We ran PBEsol+DMFT on a neutral Ru interstitial in SrRuCoO6 (P312) (27-atom cell) and found that its largest long-lived d-shell local moment in the paramagnetic state is 2.411 μB and its largest instantaneous d-shell magnetic moment is 2.714 μB.